DFT results

We ran r²SCAN+rVV10 shifted to the HSE06 gap on Tl2CdGeSe4 [I-42m] and found that its n_o(589 nm) is 3.56 and its c-axis refractive index at 589 nm is 3.41.
When K2Li4SbP [Pmm2, #25] is calculated with r²SCAN shifted to the HSE06 gap, the a-axis refractive index at 589 nm is 2.66, the RI at 589 nm (along b) is 2.94 and the c-axis refractive index at 589 nm is 2.90.
We ran r²SCAN shifted to the HSE06 gap on K3PbCd2F9 [P-3m1, #164] and found that its n_o(589 nm) is 1.54 and its c-axis refractive index at 589 nm is 1.56.
We ran r²SCAN+rVV10 shifted to the HSE06 gap on Rb3Pm2TmSe6 [C2/m, #12] and found that its refractive index at 589 nm normal to the ab plane is 2.31, its RI at 589 nm (along b) is 2.47 and its a-axis refractive index at 589 nm is 2.47.
When K3H2Br3 [C2/m, #12] is calculated with r²SCAN+rVV10 shifted to the HSE06 gap, the RI at 589 nm (22° from the c axis) is 1.57, the RI at 589 nm (along b) is 1.57 and the refractive index at 589 nm in a direction 34° from the a axis is 1.59.
When C13H13FO4 [P21, #4] is calculated with r²SCAN+rVV10 shifted to the HSE06 gap, the refractive index at 589 nm in a direction 53° from the a axis is 1.66, the RI at 589 nm (along b) is 1.67 and the RI at 589 nm (36° from the c axis) is 1.72.
When Tl3Mn2Cl2F5 [I4/mmm, #139] is calculated with r²SCAN+U+rVV10 shifted to the HSE06 gap, the n_o(589 nm) is 2.02 and the c-axis refractive index at 589 nm is 1.97.
We ran r²SCAN shifted to the HSE06 gap on Ba2AlTeO6 [R-3m] and found that its n_o(589 nm) is 2.02 and its c-axis refractive index at 589 nm is 2.04.
When Mg14ZnFeO16 [Pmmm, #47] is calculated with r²SCAN+U shifted to the HSE06 gap, the a-axis refractive index at 589 nm is 1.79, the RI at 589 nm (along b) is 1.79 and the c-axis refractive index at 589 nm is 1.78.
When SrGa2SiO6 [C2/c, #15] is calculated with r²SCAN shifted to the HSE06 gap, the refractive index n at 589 nm for polarisation normal to (100) is 1.67, the RI at 589 nm (along b) is 1.68 and the c-axis refractive index at 589 nm is 1.75.
When Cs2AcBiSe4 [P2/m, #10] is calculated with r²SCAN+rVV10 shifted to the HSE06 gap, the refractive index at 589 nm nearly normal to the ab plane is 2.64, the refractive index at 589 nm in a direction 5° from the a axis is 2.81 and the RI at 589 nm (along b) is 2.95.
We ran r²SCAN shifted to the HSE06 gap on Sr5(BO3)3F [Pnma, #62] and found that its a-axis refractive index at 589 nm is 1.68, its RI at 589 nm (along b) is 1.68 and its c-axis refractive index at 589 nm is 1.69.
We ran r²SCAN shifted to the HSE06 gap on Ba2ScTaS6 [P21/c, #14] and found that its refractive index at 589 nm nearly normal to the ab plane is 3.79, its RI at 589 nm (along b) is 3.80 and its refractive index at 589 nm in a direction 6° from the a axis is 3.87.
When Sr3CuNb2O9 [C2/m, #12] is calculated with r²SCAN shifted to the HSE06 gap, the refractive index at 589 nm in a direction 36° from the a axis is 1.99, the RI at 589 nm (40° from the c axis) is 2.04 and the refractive index at 589 nm for light polarized at 9° to b is 2.06.
When BaAuTeF [P4/nmm, #129] is calculated with r²SCAN+rVV10 shifted to the HSE06 gap, the n_o(589 nm) is 3.26 and the c-axis refractive index at 589 nm is 2.83.
We ran r²SCAN+U shifted to the HSE06 gap on Ca2CrWO6 [P-1, #2] and found that its RI at 589 nm (43° from the c axis) is 1.91, its refractive index at 589 nm in a direction 11° from the a axis is 2.25 and its refractive index at 589 nm for light polarized at 35° to b is 2.34.
We ran r²SCAN shifted to the HSE06 gap on Na2MnSe3 [C2/m, #12] and found that its RI at 589 nm (along b) is 2.44, its a-axis refractive index at 589 nm is 2.55 and its refractive index at 589 nm normal to the ab plane is 2.78.
We ran r²SCAN+rVV10 shifted to the HSE06 gap on beta-KBiP2Se6 and found that its refractive index at 589 nm in a direction 19° from the a axis is 3.12, its RI at 589 nm (along b) is 3.20 and its RI at 589 nm (20° from the c axis) is 3.21.
We ran r²SCAN shifted to the HSE06 gap on Ca3Al2O6 [I4/mmm] and found that its n_o(589 nm) is 1.80 and its c-axis refractive index at 589 nm is 1.83. When Ca3Al2O6 (cubic, Pa-3) is measured, the refractive index is 1.71 (at 589 nm, light microscopy).
We ran r²SCAN+rVV10 shifted to the HSE06 gap on CuCd2GaSe4 [I-42m] and found that its n_o(589 nm) is 2.89 and its c-axis refractive index at 589 nm is 2.80.
We ran r²SCAN+U shifted to the HSE06 gap on TbBiNi2O6 [R3, #146] and found that its n_o(589 nm) is 2.42 and its c-axis refractive index at 589 nm is 2.29.
When C12H10O2S2 [P21/c, #14] is calculated with r²SCAN+rVV10 shifted to the HSE06 gap, the RI at 589 nm (44° from the c axis) is 1.77, the RI at 589 nm (along b) is 1.97 and the refractive index at 589 nm in a direction 27° from the a axis is 2.06.
We ran r²SCAN+rVV10 shifted to the HSE06 gap on NdI2Br [C2/m] and found that its RI at 589 nm (44° from the c axis) is 2.04, its RI at 589 nm (along b) is 2.07 and its refractive index at 589 nm in a direction 24° from the a axis is 2.13.
We ran r²SCAN shifted to the HSE06 gap on Ca2WO5 [Pnma, #62] and found that its a-axis refractive index at 589 nm is 2.13, its RI at 589 nm (along b) is 2.15 and its c-axis refractive index at 589 nm is 2.14.